PET-OMat-S (machine-learned potential) run on EuPd3(111) slab (space group Pm-3m), 9.5 Å thin film finished: γ_surf = 0.9 J/m²
DFT-r2SCAN run on ScHf2Zn9(100) slab (space group C2/m), 12.5 Å thin film finished: γ_surf = 1.6 J/m²
DFT (LDA) run on Ni2Se3 (space group R-3c), (10-11) surface, 5.0 Å film (remark: doubtful: it includes the strain energy of another functional's geometry) finished: γ_surf = 0.7 J/m²
r2SCAN+rVV10 run on hexagonal GST-225(10-10) slab, half a layer of Ge2Te termination above SbTe2 finished: γ_surf = 0.5 J/m²
Stillinger-Weber (force field) run on Zn5S3Se2(100) slab (space group Imm2), 7.7 Å thin film finished: γ_surf = 1.1 J/m²
SevenNet-0 (machine-learned potential) run on CaZnSi(11-20) slab (space group P6_3/mmc), 4.2 Å thin film finished: γ_surf = 1.0 J/m²
DFT-r2SCAN run on Y3Ni2Ga7 (space group Cmmm), (131) surface, no spin finished: γ_surf = 1.3 J/m²
r2SCAN+rVV10 run on BaTeS3 (space group Pnma), (001) surface, ending in S over Ba finished: γ_surf = 0.4 J/m²
DFT-PBEsol run on La3Mg3Ni2Zn(10-11) slab (space group P-62m), without spin polarization finished: γ_surf = 1.0 J/m²
DFT-PBEsol run on CeCu2Si2 (space group I4/mmm), (100) surface, 6.0 Å film finished: γ_surf = 1.8 J/m²
DFT-r2SCAN run on Ti2AlC MAX phase(0001) slab finished: γ_surf = 2.2 J/m²
r2SCAN+rVV10 run on MgSb2S4(120) slab (space group Pbam) finished: γ_surf = 0.2 J/m²
DFT-r2SCAN run on Lu2FeAl3(12-32) slab (space group R-3m) finished: γ_surf = 1.6 J/m²
DFT-r2SCAN run on NaSr2OsO6(010) slab (space group P2_1/c), O termination above O finished: γ_surf = 0.8 J/m²
DFT-r2SCAN run on BaAlGe5O2N7 (space group P1), (021) surface (remark: may be polar) finished: γ_surf = 1.6 J/m²
DFT-r2SCAN run on ScNbO4 (scandium niobate) (space group P2_1/c), (11-1) surface plane finished: γ_surf = 0.7 J/m²
r2SCAN+rVV10 run on ScSbTe3(11-20) slab (space group R3m) finished: γ_surf = 0.6 J/m²
r2SCAN+rVV10 run on Ba4LaSbSe4(310) slab (space group I4/m) finished: γ_surf = 0.5 J/m²
r2SCAN+rVV10 run on MgGeBi2(102) slab (space group I-42d) (remark: perhaps lowered by a distortion) finished: γ_surf = 0.5 J/m²
DFT-r2SCAN run on KAgCO3 (potassium silver carbonate) (space group Ibca), (011) surface plane finished: γ_surf = 0.3 J/m²
r2SCAN+U run on CaMgMnF6(10-12) slab (space group P-31c), F termination above F and F finished: γ_surf = 0.6 J/m²
r2SCAN+rVV10 run on Ag3TaTe4 (space group P-43m), (210) surface finished: γ_surf = 0.5 J/m²
DFT-r2SCAN run on Tc2MnB(021) slab (space group Cmcm) finished: γ_surf = 2.5 J/m²
DFT-r2SCAN run on ScPtNiGa (space group P-6m2), (11-20) surface, 10.4 Å film finished: γ_surf = 1.6 J/m²